compound, method, remark, result
monoclinic Sr2Ru3O10(110) on top of monoclinic TiO(20-1), r2SCAN+rVV10, -, ideal work of separation (W_sep) 5.29 J m⁻²; minimum atom–atom distance between film and substrate 1.71 Å; contact potential difference Φ(film) − Φ(substrate) 2.48 eV
cubic PrCd(100) on top of tetragonal CuPN2(101), r2SCAN+rVV10, this method failed a lab check: work of separation, ideal work of separation (W_sep) 3.82 J m⁻²
cubic ScAs(100) on top of tetragonal Ba3In2O6(001), r2SCAN+rVV10, this method failed a lab check: work of separation, ideal work of separation (W_sep) 0.84 J m⁻²
cubic GaSb(111)A on top of rhombohedral Bi2Te3(0001), r2SCAN+rVV10, -, ideal work of separation (W_sep) 0.43 J m⁻²; minimum atom–atom distance between film and substrate 2.92 Å